{"formula": "Ir2Al9", "sg": "P21/c", "xc": "r2SCAN meta-GGA", "density of states at the Fermi energy including spin-orbit interaction [per eV per atom]": 0.21, "cohesive energy per atom with spin-orbit coupling (SOC) [eV/atom]": 4.64}
{"formula": "Cd4Sn3S7", "sg": "Imm2", "case": "on the lattice of Pb4Sn3S7", "xc": "HSE06 hybrid DFT", "remark": "doubtful: a control may not isolate what it is meant to, or may not be quite as described", "calculated smallest direct gap [eV]": 1.384}